Simulation summary

1. As6Ca8Sr in R-3, rhombohedral, vacant As site (VAs), defect formation energy minimized over growth conditions: r2SCAN+rVV10 with HSE06 band edges (remark: further charges may be stable) energy of formation for net charge +3 with the electron chemical potential at the VBM -0.44 eV, energy of formation for net charge +2 with the electron chemical potential at the VBM -0.73 eV, energy of formation for net charge +1 with the electron chemical potential at the VBM -0.08 eV
2. C20H23N3O7 in P1, triclinic: HSE06 calculated minimum direct energy gap 2.92 eV, calculated band gap with SOC 2.90 eV
3. Br6K2MnSr in P21/c, monoclinic: r2SCAN+U+rVV10 V_zz(K) -0.84 ×10²¹ V/m², (V_xx − V_yy)/V_zz at the K site 0.42, magnitude of the K quadrupole coupling constant 1.23 MHz, position of the highest-frequency peak in the potassium NQR spectrum 0.632 MHz, V_zz(Sr) 0.75 ×10²¹ V/m², (V_xx − V_yy)/V_zz at the Sr site 0.33
4. InSiSr in C2/m, monoclinic: r2SCAN E_f -0.47 eV atom⁻¹
5. Au2CoSn4 in C2/m, monoclinic: r2SCAN magnetic moment per atom 0.10 μB/atom
6. InLa2Pt2 in P4/mbm, tetragonal: r2SCAN V_zz(La) -5.16 ×10²¹ V/m², magnitude of the La quadrupole coupling constant 25.7 MHz, position of the highest-frequency peak in the lanthanum NQR spectrum 5.36 MHz, V_zz(In) 4.40 ×10²¹ V/m², (V_xx − V_yy)/V_zz at the In site 0.00
7. orthorhombic CoHoO3: vdW-DF3-opt2 (remark: 4f levels left out) calculated electronic band gap 0.40 eV
8. F-43m AlSb(110) on F-43m SiC(110): r2SCAN+rVV10 with HSE06 band edges band offset VBM(AlSb) − VBM(SiC) 1.46 eV, band offset CBM(AlSb) − CBM(SiC) 0.794 eV